DFT results

Q: What does DFT (PBEsol) give for Ba$_{2}$IrNZn [P4/mmm]?
A: The volume of the unit cell (5 atoms) is 121.9 Å³ and the volume per atom is 24.38 Å³.

Q: What does DFT (r2SCAN) give for cubic BiRb$_{3}$?
A: The volume of the unit cell is 729.1 Å³ and the number of atoms in the cell is 16.

Q: What does r2SCAN+rVV10 give for Na$_{2}$P$_{2}$Pd [P2$_{1}$/c]?
A: The volume of the unit cell (10 atoms) is 176.2 Å³ and the volume per atom is 17.62 Å³.

Q: What does DFT (PBE) give for Ni$_{5}$SnTe$_{2}$ [I4/mmm]?
A: The volume of the unit cell (Z = 2) is 286.6 Å³.

Q: What does r2SCAN+U give for Rb2MnCl2F2 [I4/mmm]?
A: The volume of the unit cell is 313.7 Å³ and the number of atoms in the cell is 14.

Q: What does DFT (r2SCAN) give for B2 AlRu?
A: The volume of the unit cell is 26.48 Å³ and the number of atoms in the cell is 2.

Q: What does DFT (PBEsol) give for FrTe$_{2}$V [C2/c]?
A: The volume of the unit cell (16 atoms) is 617.4 Å³ and the volume per atom is 38.59 Å³.

Task: estimate the DFT (r2SCAN) result for Mo2FeCo3 [P63/mmc].
Answer: volume of the unit cell 149.2 Å³, number of formula units Z 2 and volume per atom 12.43 Å³

Q: What does DFT (r2SCAN) give for AcO$_{3}$Ru [Pnma]?
A: The volume of the unit cell is 261.8 Å³ and the number of atoms in the cell is 20.

Task: estimate the r2SCAN+rVV10 result for Cr$_{2}$S$_{3}$Sc$_{2}$Se$_{3}$ [R3].
Answer: volume of the unit cell (hexagonal axes) 610.2 Å³ and number of formula units Z 3

Q: What does r2SCAN+rVV10 give for AlF$_{6}$GaRb$_{2}$ [Fm-3m]?
A: The volume of the unit cell is 628.8 Å³ and the number of formula units Z is 4.

Task: estimate the DFT (r2SCAN) result for CeOSbZn [P4/nmm].
Answer: volume of the unit cell 167.7 Å³, number of atoms in the cell 8 and volume per atom 20.96 Å³

Task: estimate the SCAN result for δ-HfN.
Answer: volume of the unit cell (8 atoms) 90.95 Å³

Task: estimate the DFT (PBE) result for In3GaAs4 [R3m].
Answer: volume of the unit cell (hexagonal axes) 676.4 Å³ and number of atoms in the cell 24

Q: What does DFT (r2SCAN) give for BFe$_{4}$Lu [P6/mmm]?
A: The volume of the unit cell is 152.8 Å³, the number of atoms in the cell is 12 and the volume per atom is 12.73 Å³.

Task: estimate the DFT (r2SCAN) result for BaPd2In3 [Cmcm].
Answer: volume of the unit cell 579.8 Å³ and number of formula units Z 4

Q: What does PBE+D3(BJ) give for ordered Mo$_{0.5}$W$_{0.5}$SSe [P-6m2]?
A: The volume of the unit cell (6 atoms) is 110.8 Å³.

Q: What does hybrid DFT (HSE06) give for ordered Ga$_{0.75}$Al$_{0.25}$P$_{0.25}$As$_{0.75}$ [Pmm2]?
A: The volume of the unit cell is 178.3 Å³, the number of atoms in the cell is 8 and the volume per atom is 22.29 Å³.

Q: What does SOGGA give for CrO$_{2}$V [R-3m] (remark: not the ground state)?
A: The volume of the unit cell (hexagonal axes, Z = 3) is 120.0 Å³ and the volume per atom is 9.998 Å³.

Task: estimate the PET-OMat-S (machine-learned potential) result for Fe$_{4}$S$_{4}$Ti [I4/m].
Answer: volume of the unit cell 269.0 Å³ and number of formula units Z 2

Task: estimate the r2SCAN+rVV10 result for La$_{5}$Sb$_{4}$Te [Immm].
Answer: volume of the unit cell 692.2 Å³ and number of atoms in the cell 20

Task: estimate the DFT (PBE) result for Fe$_{6}$GaLu$_{3}$Ni$_{2}$ [P6$_{3}$/mmc].
Answer: volume of the unit cell 353.8 Å³, number of formula units Z 2 and volume per atom 14.74 Å³

Q: What does DFT (r2SCAN) give for BaPPt [P-6m2]?
A: The volume of the unit cell (Z = 1) is 72.72 Å³.

Task: estimate the DFT (r2SCAN) result for PbSiSn [P3m1].
Answer: volume of the unit cell 190.0 Å³ and number of formula units Z 2

Q: What does DFT (r2SCAN) give for Ba$_{2}$CoNbO$_{6}$ [Fm-3m]?
A: The volume of the unit cell is 502.4 Å³, the number of atoms in the cell is 40 and the volume per atom is 12.56 Å³.

Task: estimate the DFT (r2SCAN) result for stannite Cu$_{2}$HgSiTe$_{4}$ [I-42m].
Answer: volume of the unit cell (16 atoms) 448.3 Å³ and volume per atom 28.02 Å³

Task: estimate the SCAN+rVV10 result for Ga4BP5 [I-4m2].
Answer: volume of the unit cell 364.6 Å³ and number of atoms in the cell 20

Q: What does MEAM (force field) give for Co$_{3}$Ni [P6$_{3}$/mmc]?
A: The volume of the unit cell is 88.28 Å³ and the number of formula units Z is 2.

Task: estimate the PBEsol+D3(BJ) result for As$_{4}$GaIn$_{4}$Sb [Imm2].
Answer: volume of the unit cell 557.9 Å³ and number of formula units Z 2

Task: estimate the DFT (r2SCAN) result for AlYZn$_{2}$ [Fm-3m].
Answer: volume of the unit cell (16 atoms) 289.8 Å³

Task: estimate the DFT (r2SCAN) result for HfZr$_{2}$ [P-62m].
Answer: volume of the unit cell (6 atoms) 138.7 Å³ and volume per atom 23.12 Å³

Task: estimate the hybrid DFT (HSE06) result for Ir4AgCu [Amm2].
Answer: volume of the unit cell (12 atoms) 170.1 Å³